Computed values

At the PET-OMAD-S (machine-learned potential) level, ScGaN₂ [Cm] (remark: doubtful: the cell and its end members may not have kept one structure) shows an alloy formation enthalpy from the P63mc parent compounds GaN and ScN of 140.1 meV atom⁻¹.
According to GGA-PBEsol, ScGa₃N₄ [Cm] (remark: doubtful: the cell and its end members may not have kept one structure) has an alloy formation enthalpy from the P63mc parent compounds GaN and ScN of 106.5 meV atom⁻¹.